Computed values

Formula	Symmetry	System	Functional	Remark	Result	measured
InAtBr	Cm, no. 8	-	r2SCAN+rVV10 shifted to the HSE06 gap	-	direct-transition absorption onset at α = 1 × 10⁴ cm⁻¹ 3.07 eV; calculated absorption onset relative to the band gap 0.36 eV; direct-transition absorption onset at α = 10 × 10⁴ cm⁻¹ 3.20 eV; coefficient of direct absorption for 589 nm light 0.00 per μm; η_max of an ideal 0.5 μm thick solar cell (direct transitions only) 3.2 %	-
C24H22O4	P-1, no. 2	-	r2SCAN+rVV10	-	CBM effective mass 3.50 mₑ	-
La5Ni2Bi	I4/mcm, no. 140	-	r²SCAN	-	magnetic moment at the Ni site 0.14 μB	-
ζ-dimanganese nitride	Pbcn, no. 60	-	optB88-vdW	-	magnetization M 1.35 μB/atom	-
TlSrMg3V3O12	C2/c, no. 15	temperature: 300	Boltzmann equation in PET-MAD, on a structure that the potential relaxed and DFT didn't	-	average κ_L at room temperature (MLIP, BTE) 1.57 W/mK; lattice thermal conductivity along the most conductive direction at room temperature from the Boltzmann transport equation with a machine-learned potential 2.00 W/mK; min. principal κ_L (300 K, BTE, MLIP) 1.23 W/mK; ratio of κ_L along the most conductive direction to that along the least conductive at room temperature (Boltzmann transport, ML interatomic potential) 1.63; isotropic average of κ_l at room temperature in the absence of isotopic disorder (MLFF-based Boltzmann transport calculation) 1.58 W/mK; phonon ⟨Γ/ω⟩ at room temperature (MLIP, BTE) 3.08 %	-
NbAuBi	I4/mmm	-	r²SCAN	-	absorption cross section per unit volume of a small sphere in water from 400 to 700 nm 10 μm²/μm³; absorption cross section per unit volume of a small sphere in water from 700 to 1350 nm 5.6 μm²/μm³	-
CrRu	Pm-3m	-	r2SCAN+SOC	-	magnetization M 1.08 μB/atom	-
CdZnTe2	P-4m2, no. 115	Te interstitial (Te_i)	r2SCAN+rVV10 with HSE06 band edges	-	unpaired electron count at charge +1 1; unpaired electron count at charge 0 0.00	-
Rb2HgPdCl6	I4/mmm, no. 139	-	r2SCAN+rVV10	-	chlorine 3p occupation number per atom 5.6; Cl 3p-band center vs. VBM (occupied states) -2.91 eV	-
LiGaGeO4	R-3	at 600 K	r²SCAN	-	lattice thermal conductivity (κ_l) along [100] 2.9 W/mK; lattice thermal conductivity along the b axis 2.9 W/mK; LTC along the c-axis 4.1 W/mK	-
ClF	P21/c	-	r2SCAN+D3(BJ)	-	calculated lowest direct band-gap energy E_dir 2.483 eV	-
MgAl2TiO6	R3	Si on Al's site, site 3a at 0 0 0.21, in the growth that favours it most	r2SCAN with HSE06 band edges	-	formation energy for E_F in the middle of the band gap -0.33 eV	-
Sr2Ca2Mg	I4/mmm, no. 139	-	r²SCAN	-	plasma energy ħω_p 3.6 eV; RMS Fermi speed 0.42 ×10⁶ m/s; logarithmic moment ω_ln of the Eliashberg function 10 meV; Allen–Dynes root-mean-square phonon frequency ω_2 13 meV; product λ⟨ω²⟩ of electron-phonon coupling strength and mean-square phonon energy 43 meV²; phonon energy at which the cumulative electron-phonon coupling λ(ω) reaches half its total 12 meV	-
nitrogen (N)	R-3c, no. 167	-	r2SCAN+rVV10	-	bulk modulus 3 GPa	bulk modulus 2.98 GPa (hexagonal ε, high-pressure phase, extrapolated to zero pressure, diamond anvil XRD)
orthorhombic tin(II) sulfide	Pnma, no. 62	+2.4% biaxial strain in the (010) plane, other dimensions held	r²SCAN	-	lowest zone-centre optic mode frequency (negative when imaginary) 33.64 cm^-1	-
LuIrSn	P-62m	-	r²SCAN	-	ε_2 at 0.5 eV excluding the intraband (Drude) term 54; ε_2 at 0.75 eV excluding the intraband (Drude) term 29; ε_2 at 1 eV excluding the intraband (Drude) term 16; ε_2 at 1.25 eV excluding the intraband (Drude) term 14; ε_2 at 1.5 eV excluding the intraband (Drude) term 15; ε_2 at 2 eV excluding the intraband (Drude) term 9.8	-
NbS2	Pa-3	-	GFN1-xTB (tight binding)	doubtful: this method may have relaxed the cell to another structure than the given one	electronic DOS in a window of about ±0.4 eV centered on the Fermi energy 2.238 states/eV per atom; Hill shear modulus 18.69 GPa; Hill-averaged Young's modulus 51.84 GPa; relative energy vs. the P63/mmc polymorph 8.99 meV/atom	-
NbGa3(001) [I4/mmm]/HoRh(100) [Pm-3m] interface	-	-	r2SCAN+rVV10	-	work per unit area to separate the interface into two free surfaces 3.74 J m⁻²; minimum atom–atom distance between film and substrate 2.43 Å; work function of the film minus that of the substrate 0.47 eV	-
MgB2C2	Pnnm, no. 58	negative charge carriers (e⁻)	r2SCAN + spin-orbit coupling	-	thermoelectric power at 600 K and a carrier density of 1e+18 cm⁻³ -674 uV/K; thermoelectric power at 600 K and a carrier density of 1e+19 cm⁻³ -476 uV/K; thermoelectric power at 600 K and a carrier density of 1e+20 cm⁻³ -284 uV/K; thermoelectric power at 600 K and a carrier density of 1e+21 cm⁻³ -132 uV/K	-
sodium cadmium phosphate (NaCdPO4)	I-4, no. 82	-1.5% biaxial strain in the (100) plane	GGA-PBEsol	-	lowest zone-centre optic mode frequency (negative when imaginary) 98.82 cm^-1; direction-averaged optical dielectric constant 2.617; long-wavelength index of refraction (isotropic average) 1.618	-
SrMgPt2Zn	I-4m2, no. 119	-	r²SCAN	-	density of electronic states at ε_F 0.35 per eV per atom	-
FeSn3Te	Pm-3m, no. 221	119Sn Mössbauer effect	r2SCAN+rVV10	-	tin isomer shift referenced to SnO2 or CaSnO3 2.70 mm/s; Sn quadrupole splitting 4.72 mm/s; V_zz at the Sn nucleus -57.0 ×10²¹ V/m²; EFG asymmetry parameter η at the Sn site 0.00	-
Ta5GaGe2	I4/mcm, no. 140	-	r²SCAN	-	tantalum 5d occupation number per atom 4.1; occupied Ta 5d band centre relative to E_F -2.41 eV; gallium 4s occupation number per atom 1.0; occupied Ga 4s band centre relative to E_F -7.74 eV; gallium 4p occupation number per atom 2.4; occupied Ga 4p band centre relative to E_F -3.75 eV	-
Sm3AuO6	P-1, no. 2	holes	r2SCAN + spin-orbit coupling	-	maximum power factor per unit relaxation time (PF/τ) at room temperature 11 ×10¹⁰ W/(m K² s); maximum power factor per unit relaxation time (PF/τ) at 600 K 19 ×10¹⁰ W/(m K² s); maximum power factor per unit relaxation time (PF/τ) at 900 K 21 ×10¹⁰ W/(m K² s)	-